MoTlOCl4 in C2, #5, (100) biaxial strain, ε_∥ = +1.5%, ε_⊥ = 0 / hybrid DFT (HSE06) / calculated energy gap 1.90 eV